r2SCAN with spin–orbit coupling gives CuScZrSe4 in Imma (remark: The undoped crystal's own electrons and holes change the coefficient by 10 μV/K or more up to 10¹⁹ per cm³ at 300 K, up to 10²⁰ at 600 K and up to 10²⁰ at 900 K, and the second set's often at heavier doping and lower temperature too. Those values, of which some even have their sign reversed, hang on the overlap, and on giving electrons and holes the same relaxation time. r2SCAN can close a real gap. HSE06 gives these bands a gap of 0.31 eV) a c-axis Seebeck coefficient αc (undoped, T = 300 K) of -12 μV K⁻¹, a c-axis Seebeck coefficient αc (undoped, T = 600 K) of 21 μV K⁻¹ and a c-axis Seebeck coefficient αc (undoped, T = 900 K) of 43 μV K⁻¹.

DFT (r2SCAN) gives CrFeNi2 in I4/mmm an E_form of 0.00 eV/atom.

SCAN gives trigonal Cd6S2SeTe3 in P3m1, #156 (remark: doubtful: it includes the strain energy of another functional's geometry) an E_form of -0.57 eV/atom.

r2SCAN+U+rVV10 gives KCuCrCl6 in C2 an E_form of -1.37 eV/atom.

hybrid DFT (HSE06) gives the (100) surface of MoCoGa in I4mm (11.0 Å film) (remark: doubtful) a workfunction of 3.78 eV.

DFT (r2SCAN) gives monoclinic TaO2 in P21/c, #14 a formation energy relative to the convex hull of 40 meV/atom, a cohesion energy of 7.40 eV/atom, a density ρ of 10.11 g/cc and a heat of formation with spin-orbit effects included of -2.846 eV/atom. Measurements on TaO2 (phase not stated) find a density of 10 g/cm³ (tetragonal).

DFT (r2SCAN) gives monoclinic Ti2Cr4Zn3C3 in C2/c, #15 a D(EF) of 0.27 per eV per atom.

r2SCAN+U gives cubic Lu5Cu3O12 in I213, #199 a density ρ of 8.29 g/cc and an energy above the convex hull of competing phases of 196 meV/atom.

DFT (r2SCAN) predicts that hexagonal La3CSb in P63/mmc, #194 has an electronic DOS in a window of about ±0.4 eV centered on the Fermi energy of 0.803 states/eV per atom.

DFT (r2SCAN) gives hexagonal Er(OH)3(10-10) in P63/m, #176 (terminated by O over 2 H) a surface energy of 0.36 J m⁻².

DFT (r2SCAN) gives tetragonal YRh2Zn4 in P42/mnm, #136 a 4d orbital population per Y atom (occupied states) of 2.1, an occupied Y 4d band centre relative to EF of -2.71 eV, a 4d orbital population per Rh atom (occupied states) of 8.8, an occupied Rh 4d band centre relative to EF of -2.24 eV, a 3d orbital population per Zn atom (occupied states) of 10 and an occupied Zn 3d band centre relative to EF of -7.36 eV.

DFT (r2SCAN) predicts that the (110) surface of CsCl-type LaZn in Pm-3m (ending in LaZn over LaZn) has a workfunction of 2.91 eV.

DFT (PBEsol) gives tetragonal SrSc4Zn5 in P4/mmm, #123 an electronic DOS in a window of about ±0.2 eV centered on the Fermi energy of 0.829 states/eV per atom, a GH of 39.83 GPa, a Young's modulus (Voigt–Reuss–Hill average) of 99.95 GPa, a C11 of 97.72 GPa, a C12 of 51.91 GPa and a C13 of 51.57 GPa.

DFT (r2SCAN) gives scheelite-type KIO4 (300 K) a lattice thermal conductivity along the a axis of 1.2 W/m-K, a κL along b of 1.2 W/m-K and a κL,c of 1.3 W/m-K.

DFT (r2SCAN) predicts that orthorhombic Fe5IrB2 in Amm2, #38 has a density ρ of 9.75 g/cc, an energy above the convex hull of competing phases of 38 meV/atom, a cohesion energy of 5.55 eV/atom and a N(EF) of 0.47 per eV per atom.

DFT (r2SCAN) gives cubic TbMgCo4 in F-43m, #216 an interband contribution to ε2 at 0.5 eV of 56, an interband contribution to ε2 at 0.75 eV of 55, an interband contribution to ε2 at 1 eV of 53, an interband contribution to ε2 at 1.25 eV of 41, an interband contribution to ε2 at 1.5 eV of 33 and an interband contribution to ε2 at 2 eV of 19.